Computed values

| crystal | symmetry | case | functional | result | observed |
|---|---|---|---|---|---|
| VNi15Cu4 | P4/mmm | - | r²SCAN | V 3d partial density of states at the Fermi level per eV per V atom 0.82; Ni 3d partial density of states at the Fermi level per eV per Ni atom 0.81; Cu 3d partial density of states at the Fermi level per eV per Cu atom 0.25 | - |
| MnSb$_{3}$ | Im$\bar{3}$ | - | r²SCAN+rVV10 | C11 93.1 GPa; C12 16.1 GPa; C44 26.1 GPa | - |
| CuGa$_{5}$S$_{8}$ | P$\bar{4}$2m | absolute temperature 300 K | r²SCAN | a-axis κ$_{ph}$ within one 100 nm crystallite 5.1 W/(m K); lattice thermal conductivity along the b axis within a single 100 nm grain 5.1 W/(m K); intragranular κ$_{lat}$ along the c axis (grain size 100 nm) 2.8 W/(m K) | - |
| K$_{2}$Ti(IO$_{3}$)$_{6}$ | R$\bar{3}$ | - | r²SCAN | G 22.7 GPa; Young modulus 53.7 GPa; transverse contraction ratio 0.19; theoretical density 4.66 g/cm^3; modulus of hydrostatic compression 28.1 GPa; universal anisotropy index A^U 0.59 | density 4.69 g/cm³ (calculated from X-ray cell, X-ray diffraction) |
| FePaTcO6 | P-31c | - | r²SCAN+U shifted to the HSE06 gap | refractive index n (λ → ∞) 2.52; ε$_{inf}$ 6.37; refractive index at 589 nm 2.82; optical anisotropy Δn in the long-wavelength limit 0.217; double refraction for 589 nm light 0.199; energy at which direct absorption first reaches 1 per micrometre 2.42 eV | - |
| LaIrAl$_{3}$ | I4mm | - | r²SCAN | C11 147 GPa; C12 51.0 GPa; C13 78.5 GPa; C33 167 GPa; C44 38.8 GPa; C66 34.8 GPa | - |
| Ti4CuZn | P4/mmm | - | r²SCAN | G 59.1 GPa; Young modulus 154 GPa; transverse contraction ratio 0.30; theoretical density 5.67 g/cm^3; modulus of hydrostatic compression 128 GPa; universal anisotropy index A^U 2.9 | - |
| CuV$_{6}$O$_{15}$ | P1 | - | r²SCAN+U | C45 0.5 GPa; C46 -2.4 GPa; C56 -4.8 GPa | - |
| CuIn$_{31}$P$_{32}$ | P$\bar{4}$3m | - | r²SCAN+rVV10 | bulk elastic modulus 71 GPa | - |
| Y$_{3}$CuSiS$_{7}$ | P6$_{3}$ | (10$\bar{1}$0) surface plane, top layer S, then S and Y, from the bulk band edges | r²SCAN | surface ionization potential 5.8 eV | - |
| NdFeSi | P4/nmm | - | r²SCAN | interband part of Im ε(ω) at a photon energy of 0.5 eV 73; interband part of Im ε(ω) at a photon energy of 0.75 eV 37; interband part of Im ε(ω) at a photon energy of 1 eV 26; interband part of Im ε(ω) at a photon energy of 1.25 eV 22; interband part of Im ε(ω) at a photon energy of 1.5 eV 19; interband part of Im ε(ω) at a photon energy of 2 eV 14 | - |
| Na$_{3}$Pd$_{3}$IrO$_{8}$ | C2/m | - | r²SCAN | E$_{f}$ -1.0 eV per atom | - |